We ran DFT-PBE on Re2AgAl (P4/mmm) and found that its unit-cell volume is 60.75 Å³ and its number of atoms in the cell is 4.
We ran r2SCAN+D4 on orthorhombic HoO(IO3) (Pca21) and found that its conventional cell volume (Z = 4) is 329.5 Å³ and its volume per atom is 13.73 Å³.
When SbAsSe3 (Pnma) is calculated with r2SCAN+rVV10, the unit cell volume is 517.2 Å³ and the number of atoms in the cell is 20.
We ran DFT-r2SCAN on rhombohedral BiNb2S4 (R-3m) and found that its cell volume V (hexagonal axes, Z = 3) is 441.6 Å³ and its volume per atom is 21.03 Å³.